DFT results

[r2SCAN+rVV10] hexagonal MnTe (101̄0) covered by bcc Cs (110) (remark: this method failed a lab check: work of separation): work of separation = 0.66 J/m²
[hybrid DFT (HSE06)] Bi2CuPaS6 in R3: computed band gap = 2.31 eV
[DFT (PBEsol)] SrGaAlTe₄ in P4/nbm, #125: lowest optical phonon at the zone centre (negative if imaginary) = 39.87 cm⁻¹
[r2SCAN+rVV10 with HSE06 band edges] tetragonal TiSb₂ (101) deposited on cubic CaO (100) (remark: this method failed a lab check: a barrier's change between two metals on one substrate): electron barrier = 1.86 eV, hole barrier = 3.45 eV
[r2SCAN+U+rVV10 shifted to the HSE06 gap] TlCaMnCl₆ in P3̄, #147: computed onset above band gap = 0.11 eV, onset of direct absorption at 10 per μm = 1.72 eV, direct absorption at 589 nm = 22 per μm, efficiency of an ideal solar cell 0.5 μm thick by direct absorption = 23.9 %
[DFT (PBEsol)] Hf₂NbAs in P4/mmm, #123: formation energy = -0.50 eV per atom
[DFT (r2SCAN)] CaYMgGa in F4̄3m, #216: electrons per atom (filled shells, Y 4d) = 2.4, band centre from the Fermi level (filled shells, Y 4d) = -1.67 eV, electrons per atom (filled shells, Ga 4s) = 1.4, band centre from the Fermi level (filled shells, Ga 4s) = -6.19 eV, electrons per atom (filled shells, Ga 4p) = 3.1, band centre from the Fermi level (filled shells, Ga 4p) = -1.78 eV
[r2SCAN+U+rVV10] MnAl₂Br₂Cl₆ in C2/m, #12: quadrupole coupling size (Al) = 6.56 MHz, highest NQR line (Al) = 1.93 MHz, field gradient Vzz (Br) = 28.0 ×10²¹ V/m², field gradient's asymmetry (Br) = 0.47, quadrupole coupling size (Br) = 209 MHz, highest NQR line (Br) = 108 MHz